Crystal & Space group & System & Method & Remark & Result \\
\hline
Mg4NiO5 & C2/m & (100) surface, 8.6 Å film & r2SCAN & - & max. atomic spin moment m$_s$ 1.617 μ_B \\
ZnCd$_3$S$_2$Te$_2$ & Pmm2 & - & PBEsol & - & formation enthalpy -0.48 eV atom⁻¹ \\
Sn$_2$AlY$_2$ & Immm & - & PBEsol & - & DOS near E$_F$ (about ±0.4 eV) 0.534 states/eV per atom \\
NiPt$_9$Mg$_2$ & P4/mmm & Li incorporated on the Mg sublattice (LiMg), 1 in every 8 substituted & r2SCAN & doubtful & total spin magnetic moment of the cell 4.832 μ_B \\